First-principles data

| crystal | symmetry | functional | mean Ge–neighbor distance (4 nearest neighbors) [angstrom] | mean Sn–neighbor distance (4 nearest neighbors) [angstrom] |
|---|---|---|---|---|
| Sn3Ge2Si3 | Cm | DFT (r2SCAN) | 2.536 | 2.604 |